vulcanite CuTe (Pmmn) / r²SCAN+rVV10 / unit cell volume (Z = 2): 90.84 Å³
orthorhombic K3InCl4 (Cmmm) / r²SCAN+rVV10 / unit cell volume (Z = 2): 491.4 Å³
monoclinic Sc8Li3Mg (Cm) / r2SCAN / unit cell volume: 553.2 Å³ / number of formula units Z: 2
orthorhombic Sb2Se3 (Pnma) / PBE+D3(BJ) / unit cell volume (Z = 4): 526.9 Å³